Computed values

Th(HSO4)2(SO4) (P-1) by r2SCAN shifted to the HSE06 gap → photon energy at which the direct absorption coefficient reaches 1 μm⁻¹ 6.91 eV, computed offset of the absorption onset above the band gap 0.01 eV, photon energy at which the direct absorption coefficient reaches 10 μm⁻¹ 7.12 eV, α_dir(589 nm) 0.00 per μm, limiting efficiency of a 0.5-micrometre-thick solar cell based on the direct absorption spectrum 0.0 %
barium orthotitanate (I4/mmm) by r2SCAN shifted to the HSE06 gap → photon energy at which the direct absorption coefficient reaches 1 μm⁻¹ 4.27 eV, computed offset of the absorption onset above the band gap 0.98 eV, photon energy at which the direct absorption coefficient reaches 10 μm⁻¹ 4.51 eV, α_dir(589 nm) 0.00 per μm, limiting efficiency of a 0.5-micrometre-thick solar cell based on the direct absorption spectrum 0.7 %